DFT results

Compound & Symmetry & Functional & ΔH$_f$ [eV per atom] \\
\hline
Ge2SiO6 & Pnnm & DFT-HSE06 & -2.03 \\